Calculated properties

Task: estimate the r2SCAN meta-GGA result for NiPdCuGa (I-4m2).
Answer: reflectance (λ = 450 nm) 57 %, reflectance (λ = 550 nm) 54 %, reflectance (λ = 633 nm) 60 % and reflectance (λ = 650 nm) 61 %